First-principles data

rhombohedral GaMg₅ (R32) by LAK → cell volume V (hexagonal axes, 18 atoms) 379.1 Å³